Computed values

hybrid DFT (HSE06) run on MgNb2Pt9 (P4/mmm) finished: unit cell volume (12 atoms) = 184.9 Å³
DFT (r2SCAN) run on strontium copper germanide SrCuGe3 (Cmmm) finished: cell volume = 409.6 Å³, number of formula units Z = 4, volume per atom = 20.48 Å³
DFT (r2SCAN) run on TaPO5 (P4/nmm) finished: volume of the conventional unit cell = 166.4 Å³, number of formula units Z = 2
WC run on cubic Rb2Te finished: unit cell volume (Z = 4) = 602.0 Å³, volume per atom = 50.17 Å³
DFT (PBEsol) run on LaPdRuSn2 intermetallic (I-4m2) finished: unit cell volume = 218.5 Å³, number of atoms in the cell = 10
MACE-MPA-0 (machine-learned potential) run on Cd3Sn2ZnO6 (C2) finished: volume of the conventional unit cell = 437.4 Å³, number of formula units Z = 2, volume per atom = 18.23 Å³
DFT (r2SCAN) run on zinc nickel sulfide Zn4NiS5 (C2) finished: unit cell volume (20 atoms) = 384.4 Å³
hybrid DFT (HSE06) run on CaCuSF (P4/nmm) finished: volume of the unit cell = 122.2 Å³, number of formula units Z = 2, volume per atom = 15.28 Å³
DFT (r2SCAN) run on Zn2TiO4 (Imma) finished: cell volume = 301.8 Å³, number of atoms in the cell = 28
r²SCAN+rVV10 run on Cd3AsI2Br (Pm) finished: unit cell volume = 250.4 Å³, number of atoms in the cell = 7
GFN1-xTB (tight binding) run on Ga4NPAs2 (C2) finished: unit cell volume (16 atoms) = 324.6 Å³, volume per atom = 20.29 Å³
DFT (LDA) run on Fe2SiO4 (Fmm2) finished: volume of the conventional unit cell = 301.6 Å³, number of atoms in the cell = 28, volume per atom = 10.77 Å³
DFT (PBEsol) run on hafnium nickel germanide HfNiGe (F-43m) finished: volume of the unit cell = 194.3 Å³, number of formula units Z = 4
PET-OMAD-S (machine-learned potential) run on lead platinum tungsten oxide PbPtWO6 (P312) finished: unit cell volume = 126.4 Å³, number of atoms in the cell = 9
PET-MAD-S 1.6+D3(BJ) (machine-learned potential) run on TaNb2Se6H3 (Cm) finished: unit cell volume = 401.1 Å³, number of atoms in the cell = 24, volume per atom = 16.71 Å³
DFT (r2SCAN) run on Zr2MoCo2 intermetallic (Immm) finished: cell volume (10 atoms) = 163.9 Å³
DFT (r2SCAN) run on HgZnTe2 (I-42d) finished: unit cell volume (16 atoms) = 508.1 Å³
PET-OMat-S (machine-learned potential) run on titanium nitride Ti6N (P-31m) finished: volume of the unit cell (7 atoms) = 108.3 Å³
PET-OMat-S (machine-learned potential) run on ZrTa2Rh9 intermetallic (P-3m1) finished: cell volume = 179.6 Å³, number of atoms in the cell = 12
HSEsol run on Li2CuPS4 (I-4) finished: volume of the unit cell (Z = 2) = 291.9 Å³
r²SCAN+U run on copper cobalt manganese fluoride CuCoMnF6 (P1) finished: volume of the conventional unit cell (9 atoms) = 110.7 Å³
SevenNet-0 (machine-learned potential) run on lanthanum yttrium tantalum oxide LaYTa2O8 (Cm) finished: cell volume V (Z = 2) = 390.5 Å³
DFT (r2SCAN) run on Tb2Co2GeC (Immm) finished: unit-cell volume = 201.4 Å³, number of atoms in the cell = 12
rSCAN run on hafnium zirconium oxide HfZrO4 (I-4m2) finished: unit cell volume (12 atoms) = 169.1 Å³
DFT (PBE) run on indium gallium aluminum nitride InGa3Al2N6 (Cm) finished: unit cell volume = 288.8 Å³, number of formula units Z = 2, volume per atom = 12.03 Å³
rev-vdW-DF2 run on K2ReNCl4 (P4mm) finished: volume of the unit cell (8 atoms) = 201.4 Å³, volume per atom = 25.18 Å³
DFT (PBE) run on MgTiN2 (P2/c) finished: cell volume (8 atoms) = 79.76 Å³
DFT (LDA) run on indium gallium phosphide InGa3P4 (P-4m2) finished: unit cell volume = 169.1 Å³, number of formula units Z = 1
DFT (r2SCAN) run on Ba2SrCaP2O (Cmcm) finished: volume of the conventional unit cell = 760.8 Å³, number of atoms in the cell = 28, volume per atom = 27.17 Å³
DFT (PBE) run on lithium magnesium chloride Li2MgCl4 (Fd-3m) finished: volume of the conventional unit cell (56 atoms) = 1178 Å³
DFT (LDA) run on B1 ZnTe finished: unit cell volume = 178.6 Å³, number of atoms in the cell = 8, volume per atom = 22.33 Å³
DFT (PBEsol) run on WSiC2 (R3m) finished: conventional cell volume (hexagonal axes) = 138.4 Å³, number of formula units Z = 3, volume per atom = 11.54 Å³